DFT results

MgZnSi2N4 [Pc] by r2SCAN+rVV10 → magnetic moment per formula unit 0.00 μB